We ran r²SCAN on orthorhombic Au2Pd2SnSb in Pmm2, no. 25 and found that its unit-cell volume (12 atoms) is 257.6 Å³.
When rhombohedral GaAlO3 in R-3, no. 148 is calculated with PET-OMAD-S (machine-learned potential), the volume of the conventional unit cell (hexagonal axes) is 274.1 Å³ and the number of formula units Z is 6.
When tetragonal Ba3Ti2S7 in I4/mmm, no. 139 is calculated with optB88-vdW, the volume of the conventional unit cell is 591.5 Å³ and the number of formula units Z is 2.
When Sc3Ti2N4 in R-3m is calculated with PET-OMAD-S (machine-learned potential), the unit-cell volume (hexagonal axes) is 310.4 Å³ and the number of atoms in the cell is 27.
When Mg2Ag2PdSn in Cm is calculated with GGA-PBEsol, the volume of the conventional unit cell (12 atoms) is 210.8 Å³.
When tetragonal TaNbMo2 in P4/mmm, no. 123 is calculated with DFT-LDA, the unit cell volume is 63.84 Å³ and the number of formula units Z is 1.
We ran PET-MAD-S 1.6+D3(BJ) (machine-learned potential) on triclinic C4H4AlI3N2 in P-1, no. 2 and found that its unit cell volume is 542.7 Å³, its number of formula units Z is 2 and its volume per atom is 19.38 Å³.
When tetragonal CuZnBeAlTe4 in I-4, no. 82 is calculated with r2SCAN+rVV10, the volume of the conventional unit cell is 416.8 Å³, the number of atoms in the cell is 16 and the volume per atom is 26.05 Å³.
We ran GGA-PBEsol on tetragonal NaMnP in P4/nmm, no. 129 and found that its volume of the conventional unit cell is 96.54 Å³, its number of atoms in the cell is 6 and its volume per atom is 16.09 Å³.
When hexagonal Sc2TiZn6 in P6/mmm, no. 191 is calculated with PET-OMat-S (machine-learned potential), the unit-cell volume is 151.1 Å³ and the number of formula units Z is 1.
We ran r²SCAN on rhombohedral MgSnF6 in R-3, no. 148 and found that its conventional cell volume (hexagonal axes, Z = 3) is 321.6 Å³ and its volume per atom is 13.40 Å³.
We ran HSE on tetragonal Nb2Al in I4/mmm, no. 139 and found that its conventional cell volume is 104.0 Å³ and its number of atoms in the cell is 6.
We ran r²SCAN on ScPd2Cu in Fmmm and found that its unit cell volume (Z = 4) is 243.7 Å³.
When rhombohedral Fe3Co3Ni in R3m, no. 160 is calculated with SevenNet-l3i5 (machine-learned potential), the unit cell volume (hexagonal axes) is 230.2 Å³ and the number of atoms in the cell is 21.
We ran r2SCAN+U on monoclinic Nd2CuGe2O8 in Cm, no. 8 and found that its volume of the conventional unit cell is 668.7 Å³ and its number of formula units Z is 4.
When TmCrSi in Pnma is calculated with GGA-PBE, the volume of the conventional unit cell is 217.4 Å³ and the number of formula units Z is 4.